Calculated properties

Task: estimate the r²SCAN+rVV10 result for hexagonal Ta₃Te₄ (space group #176).
Answer: current spin polarization P (majority minus minority) 0.0 %, Fermi velocity (RMS average) 2.92 10⁵ m/s, lowest plasma frequency ωp along any direction 0.63 eV, ρ0λ 41.1 10⁻¹⁶ Ω m², ρλ figure of merit along the optimum axis 15.0 10⁻¹⁶ Ω m² and ρλ along the worst axis 307.1 10⁻¹⁶ Ω m²

Q: What does r²SCAN+rVV10 give for CsPd3Bi3 (space group P63/m)?
A: The current spin polarization P (majority minus minority) is 0.0 %, the Fermi velocity (RMS average) is 4.27 10⁵ m/s, the lowest plasma frequency ωp along any direction is 1.35 eV, the ρ0λ is 25.8 10⁻¹⁶ Ω m², the ρλ figure of merit along the optimum axis is 10.6 10⁻¹⁶ Ω m² and the ρλ along the worst axis is 90.2 10⁻¹⁶ Ω m².

Task: estimate the r²SCAN+rVV10 result for trigonal PtBiTe (space group #156).
Answer: current spin polarization P (majority minus minority) 0.0 %, Fermi velocity (RMS average) 8.59 10⁵ m/s, lowest plasma frequency ωp along any direction 4.69 eV, ρ0λ 13.3 10⁻¹⁶ Ω m², ρλ figure of merit along the optimum axis 11.3 10⁻¹⁶ Ω m² and ρλ along the worst axis 20.3 10⁻¹⁶ Ω m²

Q: What does r²SCAN+rVV10 give for monoclinic La₆Ge₂I₅Br₂ (space group #12)?
A: The current spin polarization P (majority minus minority) is 0.0 %, the Fermi velocity (RMS average) is 3.60 10⁵ m/s, the lowest plasma frequency ωp along any direction is 0.71 eV, the ρ0λ is 59.5 10⁻¹⁶ Ω m², the ρλ figure of merit along the optimum axis is 24.0 10⁻¹⁶ Ω m² and the ρλ along the worst axis is 313.2 10⁻¹⁶ Ω m².

Q: What does r²SCAN+rVV10 give for rhombohedral nickel(II) telluride (space group #166)?
A: The current spin polarization P (majority minus minority) is 0.0 %, the Fermi velocity (RMS average) is 6.69 10⁵ m/s, the lowest plasma frequency ωp along any direction is 4.32 eV, the ρ0λ is 11.2 10⁻¹⁶ Ω m², the ρλ figure of merit along the optimum axis is 9.4 10⁻¹⁶ Ω m² and the ρλ along the worst axis is 18.0 10⁻¹⁶ Ω m².

Q: What does r2SCAN give for rhombohedral zirconium monobromide (space group #166)?
A: The current spin polarization P (majority minus minority) is 0.0 %, the lowest plasma frequency ωp along any direction is 0.08 eV, the plasma frequency maximized over polarization directions is 0.65 eV, the ρ0λ is 293.1 10⁻¹⁶ Ω m², the ρλ figure of merit along the optimum axis is 199.7 10⁻¹⁶ Ω m² and the Fermi velocity (RMS average) is 1.37 10⁵ m/s.

Task: estimate the r2SCAN result for orthorhombic ZnFe₄B₄ (space group #71).
Answer: current spin polarization P (majority minus minority) 44 %

Q: What does PBE give for Th2Pd2Se (space group I4/mmm)?
A: The current spin polarization P (majority minus minority) is 0.0 % and the plasma frequency anisotropy (ωp,max − ωp,min) is 3.35 eV.